| Formula | Space group | Theory | Remark | Lowest plasmon excitation energy (polarization-averaged or polarized along the best-conducting direction) [eV] |
|---|---|---|---|---|
| Sc2BiTe | P63/mmc | r²SCAN+rVV10, for the best-conducting or the mean polarisation | above a zero of ε1 at 0.94 eV that is too damped to count | 15.87 |
| cubic LaPd₃Se₄ (lanthanum palladium selenide) | Pm3̄n, No. 223 | r²SCAN+rVV10, for the best-conducting or the mean polarisation | above a zero of ε1 at 0.82 eV that is too damped to count | 15.95 |
| monoclinic Sc₁₇CO₆N₁₀ | C2/m, No. 12 | r²SCAN, for the best-conducting or the mean polarisation | - | 1.93 |
| tetragonal MoO₂ (molybdenum oxide) | I4₁/a, No. 88 | r²SCAN, for the best-conducting or the mean polarisation | above a zero of ε1 at 0.55 eV that is too damped to count | 11.17 |